r2SCAN+U predicts that SrCo(SeO4)2 (R-3, no. 148) has a cv at 298 K of 0.513 J/(g K). r2SCAN meta-GGA predicts that huntite-type TbAl3(BO3)4 has a cv at 298 K of 0.611 J/(g K). r2SCAN meta-GGA gives TeSO4 (Cc, no. 9) a cv at 298 K of 0.489 J/(g K). r2SCAN meta-GGA predicts that Ag2Nb4O11 (Cc, no. 9) has a cv at 298 K of 0.433 J/(g K). r2SCAN meta-GGA predicts that ScIn(PO4)2 (I-4m2, no. 119) has a cv at 298 K of 0.559 J/(g K). r2SCAN meta-GGA predicts that Y2Mo4O15 (P2_1/c, no. 14) has a cv at 298 K of 0.484 J/(g K). r2SCAN+rVV10 gives fluorite-type BaCl2 a cv at 298 K of 0.347 J/(g K). r2SCAN+U gives KMn(CO3)F (P-6c2, no. 188) a cv at 298 K of 0.728 J/(g K). r2SCAN meta-GGA predicts that Na2CdCl4 (Pbam) has a cv at 298 K of 0.557 J/(g K). r2SCAN+rVV10 gives MgPSe2S (C2/m) a cv at 298 K of 0.448 J/(g K). r2SCAN meta-GGA gives HfZrO4 (I4_1md, no. 109) a cv at 298 K of 0.339 J/(g K). r2SCAN+rVV10 predicts that Ba2SrBi2 (Cmc2_1, no. 36) has a cv at 298 K of 0.158 J/(g K). r2SCAN meta-GGA gives InPO4 (Pnma) a cv at 298 K of 0.471 J/(g K). r2SCAN meta-GGA gives Y3MnGaS7 (P63) a cv at 298 K of 0.444 J/(g K). r2SCAN meta-GGA predicts that half-Heusler ScPtSb has a cv at 298 K of 0.196 J/(g K). r2SCAN meta-GGA gives SrSb2O6 (P6_3/mcm, no. 193) a cv at 298 K of 0.389 J/(g K). r2SCAN meta-GGA predicts that SrLa2S2F4 (I4/mmm, no. 139) has a cv at 298 K of 0.406 J/(g K). r2SCAN+rVV10 gives Sr2ZnSbP (P2_1/m, no. 11) a cv at 298 K of 0.302 J/(g K). r2SCAN+rVV10 predicts that InAl4Sb5 (Imm2, no. 44) has a cv at 298 K of 0.276 J/(g K). r2SCAN meta-GGA predicts that SiO2 (I-42d, no. 122) has a cv at 298 K of 0.732 J/(g K). r2SCAN+rVV10 predicts that LaY3Se6 (P21/m) has a cv at 298 K of 0.273 J/(g K). r2SCAN+rVV10 gives BaTm2Se4 (Pnma, no. 62) a cv at 298 K of 0.214 J/(g K). r2SCAN meta-GGA predicts that LiCa2SiN3 (P21/c) has a cv at 298 K of 0.803 J/(g K). r2SCAN meta-GGA predicts that γ-CuMoO4 has a cv at 298 K of 0.503 J/(g K).